Ta4V2MnCo5 (space group Amm2) was studied in r2SCAN, where its unit-cell volume equals 317.6 Å³ and its number of atoms in the cell equals 24.
isoferroplatinum (Pt₃Fe) was studied in AM05 (remark: not the ground state), where its unit-cell volume equals 56.98 Å³ and its number of atoms in the cell equals 4.
monoclinic TlFeS₂O₈ (space group C2/m) was studied in r2SCAN, where its unit-cell volume equals 348.5 Å³ and its number of atoms in the cell equals 24.
Within PBEsol, tetragonal CuAl (space group P4/mmm) is found to have a unit-cell volume (2 atoms) of 25.97 Å³ and a volume per atom of 12.98 Å³.